Simulation summary

arsenic triiodide (#148)
functional: r2SCAN+rVV10
highest phonon frequency ω_max: 215 1/cm
highest longitudinal-optic mode frequency at the Brillouin zone centre: 215 1/cm
arithmetic mean of the phonon frequencies: 89 1/cm
Debye temperature from the mean phonon frequency: 170 K
maximum phonon gap: 24 1/cm
zero-point vibrational energy (ZPVE): 16.5 meV atom⁻¹

α-Al4SiC4
functional: DFT (r2SCAN)
highest phonon frequency ω_max: 917 1/cm
arithmetic mean of the phonon frequencies: 500 1/cm
Debye temperature from the mean phonon frequency: 958 K
maximum phonon gap: 29 1/cm
zero-point vibrational energy (ZPVE): 92.9 meV atom⁻¹
constant-volume specific heat (Cv, 298 K): 0.770 J/(g K)

K2FeSO4F3 (#60)
functional: r2SCAN+U
highest phonon frequency ω_max: 1265 1/cm
highest longitudinal-optic mode frequency at the Brillouin zone centre: 1265 1/cm
arithmetic mean of the phonon frequencies: 365 1/cm
Debye temperature from the mean phonon frequency: 699 K
maximum phonon gap: 294 1/cm
zero-point vibrational energy (ZPVE): 67.8 meV atom⁻¹

Mn2RbCl5 (#63)
functional: r2SCAN+U+rVV10
highest phonon frequency ω_max: 288 1/cm
highest longitudinal-optic mode frequency at the Brillouin zone centre: 288 1/cm
arithmetic mean of the phonon frequencies: 145 1/cm
Debye temperature from the mean phonon frequency: 278 K
maximum phonon gap: 0 1/cm
zero-point vibrational energy (ZPVE): 26.9 meV atom⁻¹

ZnCa3Ge5O14 (#150)
functional: DFT (r2SCAN)
highest phonon frequency ω_max: 872 1/cm
highest longitudinal-optic mode frequency at the Brillouin zone centre: 870 1/cm
arithmetic mean of the phonon frequencies: 377 1/cm
Debye temperature from the mean phonon frequency: 722 K
maximum phonon gap: 100 1/cm
zero-point vibrational energy (ZPVE): 70.0 meV atom⁻¹

baddeleyite (zirconia)
functional: DFT (r2SCAN)
highest phonon frequency ω_max: 803 1/cm
highest longitudinal-optic mode frequency at the Brillouin zone centre: 803 1/cm
arithmetic mean of the phonon frequencies: 375 1/cm
Debye temperature from the mean phonon frequency: 719 K
maximum phonon gap: 0 1/cm
zero-point vibrational energy (ZPVE): 69.7 meV atom⁻¹
experiment: ZrO2 (fluorite, Fm-3m): zone-centre LO phonon = 680 cm⁻¹

SRO (#186)
functional: DFT (r2SCAN)
remark: has imaginary modes; may be too low, without LO-TO splitting
highest phonon frequency ω_max: 715 1/cm

lithium nickel oxide (#12)
functional: r2SCAN+U
highest phonon frequency ω_max: 668 1/cm
highest longitudinal-optic mode frequency at the Brillouin zone centre: 660 1/cm
arithmetic mean of the phonon frequencies: 382 1/cm
Debye temperature from the mean phonon frequency: 733 K
maximum phonon gap: 0 1/cm
zero-point vibrational energy (ZPVE): 71.1 meV atom⁻¹

MnLaBaSe4 (#63)
functional: r2SCAN+rVV10
remark: has imaginary modes; may be too low, without LO-TO splitting
highest phonon frequency ω_max: 290 1/cm

Ca122 (#139)
functional: DFT (r2SCAN)
highest phonon frequency ω_max: 286 1/cm
arithmetic mean of the phonon frequencies: 166 1/cm
Debye temperature from the mean phonon frequency: 318 K
maximum phonon gap: 0 1/cm
zero-point vibrational energy (ZPVE): 30.8 meV atom⁻¹
constant-volume specific heat (Cv, 298 K): 0.389 J/(g K)
experiment: Debye temperature = 267 K (single crystal, calorimetric, relaxation calorimetry)

Al5O9B (#36)
functional: DFT (r2SCAN)
highest phonon frequency ω_max: 1440 1/cm
highest longitudinal-optic mode frequency at the Brillouin zone centre: 1440 1/cm
arithmetic mean of the phonon frequencies: 538 1/cm
Debye temperature from the mean phonon frequency: 1032 K
maximum phonon gap: 248 1/cm
zero-point vibrational energy (ZPVE): 100.1 meV atom⁻¹

ordered Mg0.5Hg0.5O (#15)
functional: DFT (r2SCAN)
highest phonon frequency ω_max: 708 1/cm
highest longitudinal-optic mode frequency at the Brillouin zone centre: 699 1/cm
arithmetic mean of the phonon frequencies: 307 1/cm
Debye temperature from the mean phonon frequency: 590 K
maximum phonon gap: 76 1/cm
zero-point vibrational energy (ZPVE): 57.2 meV atom⁻¹

Ga2TeSeS (#9)
functional: r2SCAN+rVV10
highest phonon frequency ω_max: 357 1/cm
highest longitudinal-optic mode frequency at the Brillouin zone centre: 357 1/cm
arithmetic mean of the phonon frequencies: 169 1/cm
Debye temperature from the mean phonon frequency: 324 K
maximum phonon gap: 21 1/cm
zero-point vibrational energy (ZPVE): 31.4 meV atom⁻¹

tavorite-type lithium cobalt fluorosulfate
functional: r2SCAN+U
highest phonon frequency ω_max: 1237 1/cm
highest longitudinal-optic mode frequency at the Brillouin zone centre: 1237 1/cm
arithmetic mean of the phonon frequencies: 453 1/cm
Debye temperature from the mean phonon frequency: 870 K
maximum phonon gap: 333 1/cm
zero-point vibrational energy (ZPVE): 84.3 meV atom⁻¹

Ni5O8 (#12)
functional: r2SCAN+U
highest phonon frequency ω_max: 707 1/cm
highest longitudinal-optic mode frequency at the Brillouin zone centre: 703 1/cm
arithmetic mean of the phonon frequencies: 433 1/cm
Debye temperature from the mean phonon frequency: 830 K
maximum phonon gap: 0 1/cm
zero-point vibrational energy (ZPVE): 80.5 meV atom⁻¹

V4CrNiO12 (#1)
functional: r2SCAN+U
remark: may be too low, without LO-TO splitting
highest phonon frequency ω_max: 996 1/cm

FeCuYBaO5 (#99)
functional: r2SCAN+U
highest phonon frequency ω_max: 665 1/cm
highest longitudinal-optic mode frequency at the Brillouin zone centre: 661 1/cm
arithmetic mean of the phonon frequencies: 297 1/cm
Debye temperature from the mean phonon frequency: 570 K
maximum phonon gap: 0 1/cm
zero-point vibrational energy (ZPVE): 55.2 meV atom⁻¹

TiI2Cl (Amm2)
functional: r2SCAN+U+rVV10
highest phonon frequency ω_max: 334 1/cm

Fe3Ni4 (Immm)
functional: DFT (r2SCAN)
highest phonon frequency ω_max: 309 1/cm
arithmetic mean of the phonon frequencies: 203 1/cm
Debye temperature from the mean phonon frequency: 390 K
maximum phonon gap: 0 1/cm
zero-point vibrational energy (ZPVE): 37.8 meV atom⁻¹
constant-volume specific heat (Cv, 298 K): 0.399 J/(g K)

VLi6Cl8 Suzuki phase
functional: r2SCAN+U
highest phonon frequency ω_max: 398 1/cm
arithmetic mean of the phonon frequencies: 193 1/cm
Debye temperature from the mean phonon frequency: 370 K
maximum phonon gap: 0 1/cm
zero-point vibrational energy (ZPVE): 35.9 meV atom⁻¹
constant-volume specific heat (Cv, 298 K): 0.919 J/(g K)

changoite (Na2Zn(SO4)2·4H2O)
functional: DFT (r2SCAN)
highest phonon frequency ω_max: 3540 1/cm
highest longitudinal-optic mode frequency at the Brillouin zone centre: 3540 1/cm
arithmetic mean of the phonon frequencies: 847 1/cm
Debye temperature from the mean phonon frequency: 1624 K
maximum phonon gap: 1614 1/cm
zero-point vibrational energy (ZPVE): 157.5 meV atom⁻¹

MgZn2-type Au2K
functional: DFT (r2SCAN)
highest phonon frequency ω_max: 164 1/cm
arithmetic mean of the phonon frequencies: 94 1/cm
Debye temperature from the mean phonon frequency: 180 K
maximum phonon gap: 0 1/cm
zero-point vibrational energy (ZPVE): 17.5 meV atom⁻¹
constant-volume specific heat (Cv, 298 K): 0.169 J/(g K)

Sr4AsPBr2 (#10)
functional: r2SCAN+rVV10
highest phonon frequency ω_max: 280 1/cm
highest longitudinal-optic mode frequency at the Brillouin zone centre: 280 1/cm
arithmetic mean of the phonon frequencies: 121 1/cm
Debye temperature from the mean phonon frequency: 233 K
maximum phonon gap: 0 1/cm
zero-point vibrational energy (ZPVE): 22.5 meV atom⁻¹

Ti3SeCl7 (#143)
functional: r2SCAN+U+rVV10
highest phonon frequency ω_max: 385 1/cm
highest longitudinal-optic mode frequency at the Brillouin zone centre: 383 1/cm
arithmetic mean of the phonon frequencies: 193 1/cm
Debye temperature from the mean phonon frequency: 370 K
zero-point vibrational energy (ZPVE): 35.9 meV atom⁻¹

BaAg(CO3)2 (C2/c)
functional: DFT (r2SCAN)
remark: may be too low, without LO-TO splitting
highest phonon frequency ω_max: 1557 1/cm

NpAgCsS3 (#63)
functional: r2SCAN+rVV10
highest phonon frequency ω_max: 300 1/cm
arithmetic mean of the phonon frequencies: 157 1/cm
Debye temperature from the mean phonon frequency: 300 K
maximum phonon gap: 64 1/cm
zero-point vibrational energy (ZPVE): 29.1 meV atom⁻¹
constant-volume specific heat (Cv, 298 K): 0.245 J/(g K)

SnMgBaSb2 (#36)
functional: r2SCAN+rVV10
highest phonon frequency ω_max: 253 1/cm
arithmetic mean of the phonon frequencies: 110 1/cm
Debye temperature from the mean phonon frequency: 212 K
maximum phonon gap: 74 1/cm
zero-point vibrational energy (ZPVE): 20.5 meV atom⁻¹
constant-volume specific heat (Cv, 298 K): 0.231 J/(g K)

RhAgF7 (#62)
functional: DFT (r2SCAN)
highest phonon frequency ω_max: 723 1/cm
highest longitudinal-optic mode frequency at the Brillouin zone centre: 723 1/cm

Na2Ba2B10O19H2 (#5)
functional: DFT (r2SCAN)
highest phonon frequency ω_max: 3340 1/cm
highest longitudinal-optic mode frequency at the Brillouin zone centre: 3340 1/cm
arithmetic mean of the phonon frequencies: 668 1/cm
Debye temperature from the mean phonon frequency: 1282 K
maximum phonon gap: 1839 1/cm
zero-point vibrational energy (ZPVE): 124.3 meV atom⁻¹

Al2Mn3Si3O12 (#230)
functional: r2SCAN+U
highest phonon frequency ω_max: 1030 1/cm
arithmetic mean of the phonon frequencies: 463 1/cm
Debye temperature from the mean phonon frequency: 888 K
maximum phonon gap: 160 1/cm
zero-point vibrational energy (ZPVE): 86.1 meV atom⁻¹
constant-volume specific heat (Cv, 298 K): 0.675 J/(g K)
experiment: Debye temperature = 730.7 K (garnet, single crystal, 298 K, from elastic constants, resonance)

ramsdellite manganese dioxide
functional: r2SCAN+U
highest phonon frequency ω_max: 814 1/cm
arithmetic mean of the phonon frequencies: 449 1/cm
Debye temperature from the mean phonon frequency: 861 K
maximum phonon gap: 33 1/cm
zero-point vibrational energy (ZPVE): 83.4 meV atom⁻¹
constant-volume specific heat (Cv, 298 K): 0.584 J/(g K)

RuCuBaO5 (#2)
functional: DFT (r2SCAN)
remark: has imaginary modes; may be too low, without LO-TO splitting
highest phonon frequency ω_max: 700 1/cm